Computed values

When Na2Mo2O7 (sodium dimolybdate) (Cmce) is calculated with r2SCAN meta-GGA, the average Bader charge of Na is 0.90 e, the average Bader charge of Mo is 2.76 e and the average Bader charge of O is -1.05 e. We ran HSE06 hybrid DFT on the point defect Al_{Si} in Si2N2O (disilicon dinitride oxide) (Cmc2_1) and found that its trap level E_t − E_v (0/+1) is 0.05 eV, its trap depth E_c − E_t (0/+1) is 6.55 eV, its trap level E_t − E_v (−1/0) is 0.78 eV and its trap depth E_c − E_t (−1/0) is 5.83 eV. We ran r²SCAN+rVV10 on Y2Se3 (yttrium(III) selenide) (R-3m) and found that its V/N is 28.4 Å³/atom. When Zr2Sr3O7 (Cmcm) is calculated with r2SCAN meta-GGA, the V/N is 14.8 Å³/atom. When GaAu2Ba (Pnma) is calculated with r2SCAN meta-GGA, the lightness in the CIE L*a*b* color space is 78, the a* value is -1, the CIELAB b* is 6 and the chroma C* is 6. When Al4Mn5CdAs4Se6 (R3m) is calculated with Boltzmann equation in r²SCAN, the fraction of the phonon thermal conductivity carried by interband tunneling at 300 K (r2SCAN BTE) is 2.20 % and the mean relative phonon linewidth at 300 K (r2SCAN) is 1.2 %. We ran r²SCAN+U on the (110) surface of La3CoO6 (Cmc21) (ending in O over La, O and Co) and found that its E − E_VBM of occupied surface states is 0.14 eV and its directionally averaged tensile surface stress is -0.1 N/m. We ran r²SCAN+rVV10 on Pu4NaBr10 (I4/m) and found that its E_form is -1.87 eV per atom.